Q: What does r2SCAN give for CoPt2 (Immm, #71)?
A: The total magnetic moment is 2.77 μB/formula unit.

Q: What does r2SCAN give for YCo (Pnma, #62)?
A: The total spin moment is 0.00 μB/formula unit.

Q: What does r2SCAN give for ScTiN2 (P4/mmm)?
A: The magnetic moment is 0.00 μB per formula unit.

Q: What does PBEsol give for SrLaVO4 (Cmcm, #63) (remark: another spin order may be lower)?
A: The magnetic moment is 1.80 μB/formula unit.

Task: estimate the PBE result for VNiSi (F-43m) (remark: another spin order may be lower).
Answer: net magnetic moment per formula unit 0.93 μB

Task: estimate the r²SCAN+D4 result for AgBiS2 (silver bismuth sulphide) (R-3m, #166).
Answer: total magnetic moment per formula unit 0.00 μB

Q: What does r²SCAN+rVV10 give for CeSbS (P4/nmm, #129)?
A: The magnetic moment per formula unit is 0.00 μB.

Q: What does r²SCAN+rVV10 give for Bi3Se4 (R-3m, #166)?
A: The net magnetic moment per formula unit is 0.00 μB.

Q: What does r²SCAN+U give for Fe2O3 (diiron trioxide) (P-3m1, #164)?
A: The magnetic moment is 3.8 μB/formula unit.

Q: What does r2SCAN give for Y5Hf3N8 (R-3m, #166)?
A: The net magnetic moment per formula unit is 0.00 μB.

Q: What does PBE+U give for CaCr2Si2O8 (P-3c1, #165)?
A: The net moment is 0.00 μB per formula unit.

Q: What does PBEsol give for Co2Pt5Ni5 (C2/m, #12)?
A: The magnetic moment is 8.58 μB per formula unit.

Q: What does r2SCAN give for CaAg2O4 (I41/a, #88)?
A: The magnetic moment is 0.00 μB/formula unit.

Task: estimate the HSE06+D3 result for MgCdTe2 (I-42d).
Answer: total spin moment 0.00 μB per formula unit

Task: estimate the r2SCAN result for Ba2Mn2As2O (C2/m, #12).
Answer: magnetic moment 0.00 μB per formula unit

Q: What does PBE give for Fe2SeTe (P-6m2) (remark: another spin order may be lower)?
A: The total magnetic moment is 4.85 μB/formula unit.

Q: What does r2SCAN give for CaCuMg14O16 (P4/mmm, #123)?
A: The total spin moment per formula unit is 1.00 μB.

Q: What does r2SCAN give for Mg4HgS5 (Cmc21, #36)?
A: The magnetic moment is 0.00 μB/formula unit.

Task: estimate the r2SCAN result for NbNi3 (Pmmn, #59).
Answer: total spin moment per formula unit 0.00 μB

Q: What does r²SCAN+U give for Sr2FeInO5 (Ima2, #46)?
A: The net moment per formula unit is 0.00 μB.

Q: What does r2SCAN give for NiPdAs (P4/nmm, #129)?
A: The magnetic moment is 0.00 μB per formula unit.

Q: What does r2SCAN give for CdZn2S3 (Cc, #9)?
A: The net magnetic moment per formula unit is 0.00 μB.

Task: estimate the r²SCAN+rVV10 result for Hf4ZnPb2 (I4/mmm, #139).
Answer: total spin moment 0.00 μB/formula unit

Q: What does revTPSS give for Pt4ZnAl4Si3 (R3m)?
A: The total magnetic moment per formula unit is 0.00 μB.

Q: What does r2SCAN give for FeNi7 (P4/mmm, #123)?
A: The net moment is 7.95 μB/formula unit.

Q: What does r²SCAN+rVV10 give for Cs2CoBr4 (Pnma, #62)?
A: The total spin moment is 0.00 μB/formula unit.

Q: What does PBEsol+SOC give for ZrTiMoCo (P4mm, #99)?
A: The total spin moment per formula unit is 0.34 μB.

Task: estimate the MS-B86bl result for VFe3 (Pm-3m, #221) (remark: doubtful; another spin order may be lower).
Answer: net magnetic moment 4.75 μB per formula unit

Task: estimate the r²SCAN+rVV10 result for Cr2GeTe3 (P-31m, #162) (remark: the magnetic order is undecided).
Answer: net magnetic moment 7.85 μB/formula unit

Task: estimate the r2SCAN result for Rb2Mg3NbF12 (R-3m, #166).
Answer: total spin moment 1.00 μB per formula unit

Q: What does r²SCAN+U give for KMnO2 (P21/m, #11)?
A: The magnetic moment is 0.00 μB/formula unit.

Q: What does r²SCAN+rVV10 give for Zn2(OH)4·5H2O (C2, #5)?
A: The net moment is 0.00 μB per formula unit.